compound & symmetry & method & result \\
\hline
Ti6Ni2N & No. 12 & DFT-r2SCAN & V_zz(Ni) 5.11 ×10²¹ V/m²; EFG asymmetry parameter η at the Ni site 0.60; absolute value of eQV_zz/h at the nickel nucleus 20.0 MHz; maximum nickel nuclear quadrupole resonance (NQR) frequency 10.6 MHz; V_zz(N) 0.24 ×10²¹ V/m²; EFG asymmetry parameter η at the N site 0.95 \\
W2MoCoB3 & No. 63 & DFT-r2SCAN & V_zz(Co) 2.93 ×10²¹ V/m²; EFG asymmetry parameter η at the Co site 0.35; absolute value of eQV_zz/h at the cobalt nucleus 29.8 MHz; maximum cobalt nuclear quadrupole resonance (NQR) frequency 6.31 MHz \\
Y5CSe4 & No. 87 & DFT-r2SCAN & V_zz(C) 1.89 ×10²¹ V/m²; EFG asymmetry parameter η at the C site 0.00; V_zz(Se) 3.01 ×10²¹ V/m²; EFG asymmetry parameter η at the Se site 0.33 \\
AuInGeSe3 & No. 63 & DFT-r2SCAN & V_zz(In) 8.88 ×10²¹ V/m²; EFG asymmetry parameter η at the In site 0.07; absolute value of eQV_zz/h at the indium nucleus 166 MHz; maximum indium nuclear quadrupole resonance (NQR) frequency 27.6 MHz; V_zz(Ge) 10.8 ×10²¹ V/m²; EFG asymmetry parameter η at the Ge site 0.32 \\
Ti5NbZn4 & No. 123 & DFT-r2SCAN & V_zz(Nb) 5.23 ×10²¹ V/m²; EFG asymmetry parameter η at the Nb site 0.00; absolute value of eQV_zz/h at the niobium nucleus 40.5 MHz; maximum niobium nuclear quadrupole resonance (NQR) frequency 6.75 MHz \\
ScCrF5 & No. 14 & r2SCAN+U & V_zz(Sc) 1.00 ×10²¹ V/m²; EFG asymmetry parameter η at the Sc site 0.76; absolute value of eQV_zz/h at the scandium nucleus 5.31 MHz; maximum scandium nuclear quadrupole resonance (NQR) frequency 1.07 MHz; V_zz(Cr) -1.25 ×10²¹ V/m²; EFG asymmetry parameter η at the Cr site 0.55 \\
Hf5Ga & No. 65 & DFT-r2SCAN & V_zz(Ga) 2.66 ×10²¹ V/m²; EFG asymmetry parameter η at the Ga site 0.13; absolute value of eQV_zz/h at the gallium nucleus 11.0 MHz; maximum gallium nuclear quadrupole resonance (NQR) frequency 5.51 MHz \\
Hf2ZnGa & No. 123 & DFT-r2SCAN & V_zz(Hf) 12.4 ×10²¹ V/m²; EFG asymmetry parameter η at the Hf site 0.45; absolute value of eQV_zz/h at the hafnium nucleus 1013 MHz; maximum hafnium nuclear quadrupole resonance (NQR) frequency 213 MHz; V_zz(Zn) -4.67 ×10²¹ V/m²; EFG asymmetry parameter η at the Zn site 0.00 \\
Mg2NiRh & P4/mmm & DFT-r2SCAN & V_zz(Mg) 0.15 ×10²¹ V/m²; EFG asymmetry parameter η at the Mg site 0.00; absolute value of eQV_zz/h at the magnesium nucleus 0.724 MHz; maximum magnesium nuclear quadrupole resonance (NQR) frequency 0.217 MHz; V_zz(Ni) -2.27 ×10²¹ V/m²; EFG asymmetry parameter η at the Ni site 0.00 \\
LaRhZn2 & Pmmn & DFT-r2SCAN & V_zz(La) 11.8 ×10²¹ V/m²; EFG asymmetry parameter η at the La site 0.16; absolute value of eQV_zz/h at the lanthanum nucleus 58.9 MHz; maximum lanthanum nuclear quadrupole resonance (NQR) frequency 12.6 MHz; V_zz(Rh) 12.1 ×10²¹ V/m²; EFG asymmetry parameter η at the Rh site 0.75 \\
Ni4BP & No. 123 & DFT-r2SCAN & V_zz(Ni) -1.93 ×10²¹ V/m²; EFG asymmetry parameter η at the Ni site 0.86; absolute value of eQV_zz/h at the nickel nucleus 7.55 MHz; maximum nickel nuclear quadrupole resonance (NQR) frequency 4.22 MHz; V_zz(B) -0.19 ×10²¹ V/m²; EFG asymmetry parameter η at the B site 0.00 \\
Nb2CrB2 & No. 127 & DFT-r2SCAN & V_zz(Nb) 2.11 ×10²¹ V/m²; EFG asymmetry parameter η at the Nb site 0.72; absolute value of eQV_zz/h at the niobium nucleus 16.4 MHz; maximum niobium nuclear quadrupole resonance (NQR) frequency 2.61 MHz; V_zz(Cr) 1.09 ×10²¹ V/m²; EFG asymmetry parameter η at the Cr site 0.00 \\
Zr6AuAl & No. 123 & DFT-r2SCAN & V_zz(Al) -0.30 ×10²¹ V/m²; EFG asymmetry parameter η at the Al site 0.00; absolute value of eQV_zz/h at the aluminum nucleus 1.06 MHz; maximum aluminum nuclear quadrupole resonance (NQR) frequency 0.317 MHz \\
Ba2Pd2Ge & No. 43 & DFT-r2SCAN & V_zz(Ba) -13.5 ×10²¹ V/m²; EFG asymmetry parameter η at the Ba site 0.61; absolute value of eQV_zz/h at the barium nucleus 77.0 MHz; maximum barium nuclear quadrupole resonance (NQR) frequency 40.8 MHz; V_zz(Pd) -14.3 ×10²¹ V/m²; EFG asymmetry parameter η at the Pd site 0.65 \\
Mg2CrWO6 & No. 14 & r2SCAN+U & V_zz(Mg) -1.98 ×10²¹ V/m²; EFG asymmetry parameter η at the Mg site 0.21; absolute value of eQV_zz/h at the magnesium nucleus 9.50 MHz; maximum magnesium nuclear quadrupole resonance (NQR) frequency 2.83 MHz; V_zz(Cr) -2.64 ×10²¹ V/m²; EFG asymmetry parameter η at the Cr site 0.63 \\
Cs2LaCeS4 & No. 164 & r2SCAN+rVV10 & V_zz(Cs) -14.5 ×10²¹ V/m²; EFG asymmetry parameter η at the Cs site 0.00; absolute value of eQV_zz/h at the cesium nucleus 1.20 MHz; maximum cesium nuclear quadrupole resonance (NQR) frequency 0.258 MHz; V_zz(La) 5.91 ×10²¹ V/m²; EFG asymmetry parameter η at the La site 0.00 \\
YFe3Ga2 & No. 191 & DFT-r2SCAN & V_zz(Y) 0.43 ×10²¹ V/m²; EFG asymmetry parameter η at the Y site 0.00; V_zz(Fe) -5.35 ×10²¹ V/m²; EFG asymmetry parameter η at the Fe site 0.18; V_zz(Ga) -10.4 ×10²¹ V/m²; EFG asymmetry parameter η at the Ga site 0.00 \\
TiAgZn4 & P6/mmm & DFT-r2SCAN & V_zz(Zn) 5.76 ×10²¹ V/m²; EFG asymmetry parameter η at the Zn site 0.00; absolute value of eQV_zz/h at the zinc nucleus 17.0 MHz; maximum zinc nuclear quadrupole resonance (NQR) frequency 5.10 MHz \\
Ti4SiB & No. 124 & DFT-r2SCAN & V_zz(Ti) 2.54 ×10²¹ V/m²; EFG asymmetry parameter η at the Ti site 0.10; absolute value of eQV_zz/h at the titanium nucleus 15.2 MHz; maximum titanium nuclear quadrupole resonance (NQR) frequency 3.25 MHz; V_zz(Si) 3.52 ×10²¹ V/m²; EFG asymmetry parameter η at the Si site 0.00 \\
Mg3Au2In & No. 26 & DFT-r2SCAN & V_zz(In) -5.68 ×10²¹ V/m²; EFG asymmetry parameter η at the In site 0.43; absolute value of eQV_zz/h at the indium nucleus 106 MHz; maximum indium nuclear quadrupole resonance (NQR) frequency 17.4 MHz \\
Mn3Al9Si & P63/mmc & DFT-r2SCAN & V_zz(Mn) 2.48 ×10²¹ V/m²; EFG asymmetry parameter η at the Mn site 0.70; absolute value of eQV_zz/h at the manganese nucleus 19.8 MHz; maximum manganese nuclear quadrupole resonance (NQR) frequency 5.50 MHz; V_zz(Si) -5.37 ×10²¹ V/m²; EFG asymmetry parameter η at the Si site 0.00 \\
Ta3Ag & No. 65 & DFT-r2SCAN & V_zz(Ag) -9.04 ×10²¹ V/m²; EFG asymmetry parameter η at the Ag site 0.66 \\
AcGa & No. 63 & DFT-r2SCAN & V_zz(Ac) 2.56 ×10²¹ V/m²; EFG asymmetry parameter η at the Ac site 0.57; V_zz(Ga) -2.50 ×10²¹ V/m²; EFG asymmetry parameter η at the Ga site 0.83; absolute value of eQV_zz/h at the gallium nucleus 10.3 MHz; maximum gallium nuclear quadrupole resonance (NQR) frequency 5.74 MHz \\
Sc3ZrZn8 & No. 156 & DFT-r2SCAN & V_zz(Zr) 0.73 ×10²¹ V/m²; EFG asymmetry parameter η at the Zr site 0.00; absolute value of eQV_zz/h at the zirconium nucleus 3.10 MHz; maximum zirconium nuclear quadrupole resonance (NQR) frequency 0.931 MHz \\